Calculated properties

With r²SCAN, we obtain for LuS2 (space group C2/m) a unit cell volume (Z = 4) of 259.3 Å³ and a volume per atom of 21.61 Å³.

Calculations on rhombohedral zinc cyanamide (space group R-3m) with r²SCAN yield a unit-cell volume (hexagonal axes) of 127.5 Å³ and a number of atoms in the cell of 12.

With PBE+D3(BJ), we obtain for monoclinic PtSnTe4 (space group C2/m) a volume of the unit cell of 326.7 Å³ and a number of atoms in the cell of 12.

Calculations on monoclinic Zn3NCl2I (space group Pm) with MACE-MPA-0+D3(BJ) (machine-learned potential) yield a unit cell volume of 151.6 Å³ and a number of formula units Z of 1.

Calculations on trigonal Sn2SrBa3O6 (space group P-3m1) with HSE yield a volume of the conventional unit cell of 240.4 Å³ and a number of formula units Z of 1.

With r2SCAN+rVV10, we obtain for tetragonal Tl2Hf5Te2 (space group I4/mmm) a volume of the unit cell of 442.4 Å³, a number of atoms in the cell of 18 and a volume per atom of 24.58 Å³.

With rev-vdW-DF2, we obtain for W2Se3Te (space group P3m1) a cell volume of 130.4 Å³ and a number of formula units Z of 1.

Calculations on rhombohedral ZrLiPS (space group R3m) with r²SCAN yield a unit cell volume (hexagonal axes, 12 atoms) of 225.0 Å³.

With r²SCAN, we obtain for Ca3Co4P4 (space group I-43m) a cell volume (Z = 2) of 338.1 Å³.

With r²SCAN, we obtain for trigonal ZnHg3Se2Te2 (space group P3m1) a cell volume V of 246.7 Å³ and a number of formula units Z of 1.

With r2SCAN+rVV10, we obtain for orthorhombic HfCdCs2S4 (space group Fddd) a cell volume V (Z = 8) of 2140 Å³.

With MACE-MPA-0 (machine-learned potential), we obtain for orthorhombic magnesium orthosilicate (space group Pbam) a unit-cell volume (Z = 2) of 127.0 Å³ and a volume per atom of 9.073 Å³.

Calculations on tetragonal Ga4Pt3MnLa2 (space group P-4m2) with r²SCAN yield a volume of the unit cell (10 atoms) of 196.5 Å³ and a volume per atom of 19.65 Å³.

With optB88-vdW, we obtain for WSiC2 (space group P3m1) a volume of the conventional unit cell of 47.12 Å³ and a number of atoms in the cell of 4.

With WC, we obtain for orthorhombic Ag2CsF3 (space group Immm) a conventional cell volume (Z = 2) of 214.9 Å³.

With r²SCAN, we obtain for orthorhombic YTm2SiO5N (space group Cmc2_1) a volume of the conventional unit cell of 501.2 Å³ and a number of atoms in the cell of 40.